| Compound | Space group | System | Functional | Remark | Result | lab value |
|---|---|---|---|---|---|---|
| Al3ZrSc2 | #74 | - | r²SCAN | - | net moment 0.14 μB/atom | - |
| Pt2IrHf | #123 | - | r²SCAN | - | field gradient's asymmetry (Hf) 0.00 | - |
| Ag4CaSr | #8 | - | PBEsol | - | volume 23.4 Å³/atom | - |
| rocksalt PbSe | #225 | - | HSE06 | - | energy of formation -0.61 eV/atom | formation enthalpy -102.9 kJ/mol (298 K) |
| K2Na4Co2O5 | P42/mnm | - | r2SCAN+U | - | energy above hull 0.0 meV/atom; density 3.00 g/cm³ | - |
| RaSn2O2(OH)2 | P21/m | - | r2SCAN+rVV10 shifted to the HSE06 gap | - | refractive index at 589 nm (perpendicular to the ab plane) 2.03; refractive index at 589 nm (along a) 2.23; refractive index at 589 nm (along b) 2.28 | - |
| NbAg3Se2S2 | #35 | T = 300 K | r2SCAN+rVV10 | - | median free path (heat carriers) 63 nm; median speed (heat carriers) 1.5 km/s; median lifetime (heat carriers) 31 ps | - |
| Ti3Se | #167 | - | HSE06 | - | lowest optical phonon at the zone centre (negative if imaginary) -104.7 cm⁻¹ | - |
| BaBe2(BO3)2 | Fddd | electrons | r2SCAN with spin–orbit coupling | - | Seebeck coefficient at 900 K (doping 1e+18 per cm³) -656 μV/K; Seebeck coefficient at 900 K (doping 1e+19 per cm³) -459 μV/K; Seebeck coefficient at 900 K (doping 1e+20 per cm³) -272 μV/K; Seebeck coefficient at 900 K (doping 1e+21 per cm³) -116 μV/K | - |
| AuPtCaSb2 | #11 | - | r²SCAN | - | reflectance (450 nm) 45 %; reflectance (550 nm) 45 %; reflectance (633 nm) 47 %; reflectance (650 nm) 48 % | - |
| Na3CeBi3Se8 | R-3m | - | r2SCAN+rVV10 | - | field gradient Vzz (Na) -0.096 ×10²¹ V/m²; field gradient's asymmetry (Na) 0.80; quadrupole coupling size (Na) 0.242 MHz; highest NQR line (Na) 0.134 MHz; field gradient Vzz (Ce) 3.03 ×10²¹ V/m²; field gradient's asymmetry (Ce) 0.00 | - |
| C5H7Br3N2 | #14 | - | r2SCAN+rVV10 shifted to the HSE06 gap | - | onset of direct absorption at 1 per μm 5.15 eV; calculated onset above band gap 0.00 eV; onset of direct absorption at 10 per μm 5.20 eV; direct absorption at 589 nm 0.00 per μm; efficiency of an ideal solar cell 0.5 μm thick by direct absorption 0.0 % | - |
| SnPt3Y3 | #63 | - | PBEsol | without LO-TO splitting | top optical phonon 182 cm-1 | - |
| WC-type NbN | - | shear strain of +1.5% between the [11-20] and [1-100] directions | PBEsol+DMFT | - | largest lasting moment of a d shell in the paramagnet 0.059 μB; largest instantaneous moment of a d shell 1.567 μB | - |
| MnPdRhFe | #119 | at a pressure of 9 GPa | r2SCAN-L | - | density of states within about 0.2 eV of the Fermi level 0.642 states/eV per atom; mean Fermi velocity 3.437 10⁵ m/s; spin polarisation near the Fermi level 30.77 %; largest spin moment on one atom 3.430 μB | - |
| Cs5H4F | #12 | - | HSE06 | - | calculated band gap 3.62 eV | - |